Calculated properties

r2SCAN+rVV10 gives Y<sub>6</sub>CuTe<sub>2</sub> (P-62m) an Y-4d N(E<sub>F</sub>) per eV per Y atom of 0.97, a Cu-3d N(E<sub>F</sub>) per eV per Cu atom of 0.13, a Te-5s N(E<sub>F</sub>) per eV per Te atom of 0.010 and a Te-5p N(E<sub>F</sub>) per eV per Te atom of 0.071.

DFT-r2SCAN predicts that Ir<sub>7</sub>Zn (Fm-3m) has an Ir-5d N(E<sub>F</sub>) per eV per Ir atom of 0.80 and a Zn-3d N(E<sub>F</sub>) per eV per Zn atom of 0.018.

DFT-r2SCAN predicts that V<sub>3</sub>Mo<sub>2</sub>Ru (P4/mmm) has a V-3d N(E<sub>F</sub>) per eV per V atom of 0.56, a Mo-4d N(E<sub>F</sub>) per eV per Mo atom of 0.62 and a Ru-4d N(E<sub>F</sub>) per eV per Ru atom of 0.46.

DFT-r2SCAN predicts that Ni<sub>5</sub>Cu<sub>2</sub>Al (I4/mmm) has a Ni-3d N(E<sub>F</sub>) per eV per Ni atom of 0.64, a Cu-3d N(E<sub>F</sub>) per eV per Cu atom of 0.18 and an Al-3p N(E<sub>F</sub>) per eV per Al atom of 0.17.

DFT-r2SCAN predicts that Zr<sub>2</sub>Ni<sub>3</sub>Si<sub>4</sub> (Cmce) has a Zr-4d N(E<sub>F</sub>) per eV per Zr atom of 0.58, a Ni-3d N(E<sub>F</sub>) per eV per Ni atom of 0.37 and a Si-3p N(E<sub>F</sub>) per eV per Si atom of 0.15.

DFT-r2SCAN gives Ni<sub>3</sub>RhIr (P-1) a Ni-3d N(E<sub>F</sub>) per eV per Ni atom of 1.01, a Rh-4d N(E<sub>F</sub>) per eV per Rh atom of 0.85 and an Ir-5d N(E<sub>F</sub>) per eV per Ir atom of 0.84.

DFT-r2SCAN gives FeAl<sub>5</sub> (Pmma) a Fe-3d N(E<sub>F</sub>) per eV per Fe atom of 0.63 and an Al-3p N(E<sub>F</sub>) per eV per Al atom of 0.17.

DFT-r2SCAN predicts that Sr<sub>2</sub>Au<sub>3</sub>Ge<sub>5</sub> (Ibam) has a Sr-4d N(E<sub>F</sub>) per eV per Sr atom of 0.21, an Au-5d N(E<sub>F</sub>) per eV per Au atom of 0.10, a Ge-4s N(E<sub>F</sub>) per eV per Ge atom of 0.052 and a Ge-4p N(E<sub>F</sub>) per eV per Ge atom of 0.34.